First-principles data

Within HSE06, Rb2VBr4 [#139] is found to have a calculated band gap E_g of 3.78 eV.
A random alloy of Sr2V0.375Ti0.625O4 [I4/mmm] was studied in HSE06, where its calculated band gap E_g equals 2.70 eV.
A 2D sheet of Hf3S3Se2Te [#8] (2 layers) was studied in r2SCAN+D3(BJ), where its calculated band gap E_g equals 0.35 eV.
Within HSE06, Bi8CoSi7O28 [#1] is found to have a calculated band gap E_g of 1.70 eV.